According to r²SCAN, the (Oᵢ–Mg_{Si}) defect complex in beta-silicon nitride [P6₃/m] (remark: Mg_Si–O_i(0) can rearrange into a lower defect; Mg_Si–O_i can rearrange into a lower defect) has a trap level Et − Ev (−1/0) of 0.40 eV.

According to r2SCAN with HSE06 band edges, Mo on Zn's site in wurtzite ZnO [P63mc] (remark: further charges may be stable) has a trap level Et − Ev (+3/+4) of 0.73 eV, a trap depth Ec − Et (+3/+4) of 1.80 eV, a trap level Et − Ev (+2/+3) of 1.06 eV and a trap depth Ec − Et (+2/+3) of 1.46 eV.

At the r2SCAN with HSE06 band edges level, O on P's site in Ca3Si8P14 [P21/c] (site 4e at 0.41 0.1 0.29) shows a trap level Et − Ev (−1/+1) of 0.46 eV and a trap depth Ec − Et (−1/+1) of 1.06 eV.

According to HSE06, the point defect Vac_{H} in lithium borohydride monoammoniate [Pnma] (4c lattice site at (0.26, 0.25, 0.95) in reduced coordinates) has a trap level Et − Ev (0/+1) of 4.72 eV, a trap depth Ec − Et (0/+1) of 2.66 eV, a trap level Et − Ev (−1/0) of 5.70 eV and a trap depth Ec − Et (−1/0) of 1.68 eV.

At the r2SCAN with HSE06 band edges level, the point defect Znᵢ in 4H-zinc sulfide (remark: further charges may be stable) shows a trap level Et − Ev (+1/+2) of 2.26 eV, a trap depth Ec − Et (+1/+2) of 1.15 eV, a trap level Et − Ev (0/+1) of 2.39 eV and a trap depth Ec − Et (0/+1) of 1.02 eV.

According to HSE06, Nb on Zr's site next to interstitial H in monoclinic ZrO2 [P21/c] has a trap level Et − Ev (+1/+2) of 3.59 eV, a trap depth Ec − Et (+1/+2) of 1.61 eV, a trap level Et − Ev (0/+1) of 3.63 eV, a trap depth Ec − Et (0/+1) of 1.58 eV, a trap level Et − Ev (−1/0) of 4.20 eV and a trap depth Ec − Et (−1/0) of 1.01 eV.

According to DD-RSH-CAM, the point defect Hᵢ in SrY₂S₄ [Cmcm] has a trap level Et − Ev (−1/+1) of 2.56 eV and a trap depth Ec − Et (−1/+1) of 0.17 eV.

At the r²SCAN level, the (In_{Zn}–Al_{Zn}) defect complex in zinc selenide shows a trap level Et − Ev (0/+2) of 1.78 eV.

According to HSE06, the point defect Vac_{Ca} in dolomite (calcium magnesium carbonate) has a trap level Et − Ev (−1/0) of 1.15 eV, a trap depth Ec − Et (−1/0) of 6.06 eV, a trap level Et − Ev (−2/−1) of 1.57 eV and a trap depth Ec − Et (−2/−1) of 5.64 eV.

According to HSE06, the (Vac_{Ga}–Ca_{Ga}) defect complex in gallium nitride (remark: the host may rearrange around Ca_Ga–v_Ga(-1); Ca_Ga–v_Ga can rearrange into a lower defect) has a trap level Et − Ev (−3/−1) of 2.23 eV and a trap depth Ec − Et (−3/−1) of 0.96 eV.

According to r2SCAN+rVV10 with HSE06 band edges, the point defect N_{S} in Cu₂CdSnTe₂S₂ [Fmm2] has a trap level Et − Ev (−1/0) of 0.03 eV and a trap depth Ec − Et (−1/0) of 0.53 eV.

At the r2SCAN with HSE06 band edges level, the point defect Vac_{Mg} in Mg₂Ge₃O₈ [C2/m] shows a trap level Et − Ev (−2/−1) of 2.42 eV and a trap depth Ec − Et (−2/−1) of 2.89 eV.

According to r²SCAN, the point defect Agᵢ in non-crystalline Si–N–O (40 at.% Si, 40 at.% N and 20 at.% O) (site-averaged) (remark: the same calculation in HSE06 failed its lab check in oxides; a learned potential made the glass) has a trap level Et − Ev (+1/+2) of -0.61 eV, a trap level Et − Ev (0/+1) of 2.32 eV, a trap level Et − Ev (−1/0) of 2.39 eV and a trap level Et − Ev (−1/+1) of 2.35 eV.

At the r2SCAN+rVV10 with HSE06 band edges level, the point defect Vac_{Cd} in CdIn₄P₄Se [R3m] (remark: further charges may be stable) shows a trap level Et − Ev (−2/−1) of 0.67 eV and a trap depth Ec − Et (−2/−1) of 0.58 eV.

According to DD-RSH-CAM, the point defect Vac_{O} in Li₅NbO₅ [C2/m] (lattice site 4i, frac. coords [0.16, 0, 0.82]) (remark: further charges may be stable) has a trap level Et − Ev (+1/+2) of 5.09 eV, a trap depth Ec − Et (+1/+2) of 1.27 eV, a trap level Et − Ev (0/+1) of 5.49 eV and a trap depth Ec − Et (0/+1) of 0.86 eV.

At the r2SCAN with HSE06 band edges level, the point defect Na_{Li} in NaLi₃SiO₄ [I4₁/a] (Wyckoff site 16f, x = 0.03, y = 0.09, z = 0.56) shows a trap level Et − Ev (0/+1) of 1.10 eV and a trap depth Ec − Et (0/+1) of 5.37 eV.

According to HSE06, Pb on Hf's site in amorphous HfO2 (mean over sites) (remark: this method failed its lab check; a learned potential made the glass) has a trap level Et − Ev (−2/0) of 2.52 eV and a trap depth Ec − Et (−2/0) of 3.14 eV.

According to HSE06, Dy on Na's site in Na3DyCl6 [P21/c] (site 4e at 0.21 0.09 0.74) (remark: 4f levels left out) has a trap level Et − Ev (+1/+2) of 4.97 eV, a trap depth Ec − Et (+1/+2) of 1.79 eV, a trap level Et − Ev (0/+1) of 5.53 eV, a trap depth Ec − Et (0/+1) of 1.23 eV, a trap level Et − Ev (−1/0) of 6.30 eV and a trap depth Ec − Et (−1/0) of 0.46 eV.

According to r2SCAN+rVV10 with HSE06 band edges, the point defect Vac_{Bi} in LaBi₃Te₆ [P2₁/m] (2e (0.6, 0.25, 0.15)) has a trap level Et − Ev (−1/+1) of 0.17 eV, a trap depth Ec − Et (−1/+1) of 0.96 eV, a trap level Et − Ev (−3/−1) of 0.41 eV and a trap depth Ec − Et (−3/−1) of 0.71 eV.

According to DD-RSH-CAM, the point defect Nb_{Zr} in MgZrN₂ [I4₁/amd] has a trap level Et − Ev (0/+1) of 1.75 eV and a trap depth Ec − Et (0/+1) of 0.00 eV.

At the HSE06 level, Mo vacancy in Sr2MgMoO6 [I4/m] (remark: further charges may be stable) shows a trap level Et − Ev (+3/+4) of 0.72 eV, a trap depth Ec − Et (+3/+4) of 2.82 eV, a trap level Et − Ev (+2/+3) of 1.17 eV, a trap depth Ec − Et (+2/+3) of 2.37 eV, a trap level Et − Ev (−2/+2) of 2.11 eV and a trap depth Ec − Et (−2/+2) of 1.44 eV.

At the DD-RSH-CAM level, the point defect Mg_{Al} in Al₄C₂SeS [I-4] shows a trap level Et − Ev (−1/0) of 1.09 eV and a trap depth Ec − Et (−1/0) of 1.52 eV.

At the r2SCAN with HSE06 band edges level, Pr on Bi's site in BaBi2B4O10 [P21/c] (site 4e at 0.48 0.18 0.62) (remark: further charges may be stable; 4f levels left out) shows a trap level Et − Ev (0/+1) of 0.82 eV and a trap depth Ec − Et (0/+1) of 3.88 eV.

At the HSE06 level, Lu on Hf's site in amorphous HfAl2O5 (mean over sites) (remark: this method failed its lab check; a learned potential made the glass) shows a trap level Et − Ev (−1/0) of 0.98 eV and a trap depth Ec − Et (−1/0) of 4.75 eV.

According to r2SCAN with HSE06 band edges, the point defect S_{F} in Ba₂Mg₃F₁₀ [C2/m] (lattice site 4i, frac. coords [0.37, 0, 0.26]) (remark: further charges may be stable) has a trap level Et − Ev (+2/+3) of 2.03 eV, a trap depth Ec − Et (+2/+3) of 7.46 eV, a trap level Et − Ev (+1/+2) of 2.58 eV, a trap depth Ec − Et (+1/+2) of 6.90 eV, a trap level Et − Ev (0/+1) of 3.17 eV and a trap depth Ec − Et (0/+1) of 6.31 eV.

According to HSE06, the point defect Br_{Se} in Ba₃P₂Se₈ [P2₁/c] (4e (0.12, 0.55, 0.15)) (remark: further charges may be stable) has a trap level Et − Ev (−1/+1) of 1.18 eV and a trap depth Ec − Et (−1/+1) of 0.85 eV.

According to HSE06, the point defect Se_{Zn} in ordered Mg₀.₅Zn₀.₅Se [Cm] (site 2a: 0.75 0 0.25) (remark: further charges may be stable) has a trap level Et − Ev (+1/+2) of 0.31 eV, a trap depth Ec − Et (+1/+2) of 2.68 eV, a trap level Et − Ev (0/+1) of 0.78 eV, a trap depth Ec − Et (0/+1) of 2.21 eV, a trap level Et − Ev (−2/0) of 2.01 eV and a trap depth Ec − Et (−2/0) of 0.98 eV.

According to r2SCAN+rVV10 with HSE06 band edges, N on Se's site in CdZnSe2 [Cm] (site 2a at 0.67 0 0.53) has a trap level Et − Ev (−1/0) of 0.08 eV and a trap depth Ec − Et (−1/0) of 1.77 eV.

At the r2SCAN with HSE06 band edges level, the point defect Vac_{Sc} in Li₂ScIO₆ [R3] shows a trap level Et − Ev (+1/+2) of 1.39 eV, a trap depth Ec − Et (+1/+2) of 3.28 eV, a trap level Et − Ev (−2/+1) of 1.56 eV, a trap depth Ec − Et (−2/+1) of 3.11 eV, a trap level Et − Ev (−3/−2) of 1.78 eV and a trap depth Ec − Et (−3/−2) of 2.88 eV.

According to DD-RSH-CAM, the point defect Si_{Ga} in ordered Ga₀.₇₅Al₀.₂₅Sb [P-43m] has a trap level Et − Ev (0/+1) of 1.09 eV and a trap depth Ec − Et (0/+1) of 0.01 eV.

According to r2SCAN with HSE06 band edges, the point defect Vac_{Si} in MgAl₂SiN₄ [I-42m] (remark: further charges may be stable) has a trap level Et − Ev (−2/−1) of 3.41 eV and a trap depth Ec − Et (−2/−1) of 1.08 eV.

At the HSE06 level, interstitial In in ScInTe3 [Cmc21] (remark: further charges may be stable) shows a trap level Et − Ev (+1/+2) of 0.23 eV and a trap depth Ec − Et (+1/+2) of 0.93 eV.